Calculated properties

| Formula | Space group | Theory | Result |
|---|---|---|---|
| Sr2ZrSnO6 | P21/c, no. 14 | DFT (r2SCAN) | pressure derivative of the highest mode frequency 6.2 cm-1/GPa; mode Grüneisen parameter of the highest-frequency phonon 1.30; lowest mode Grüneisen constant from 50 cm-1 upwards 0.4; B0 163 GPa |
| Ca3AsN | Pnma | DFT (r2SCAN) | average on-site harmonic force constant for calcium 96 N/m; average on-site harmonic force constant for arsenic 65 N/m; average on-site harmonic force constant for nitrogen 136 N/m |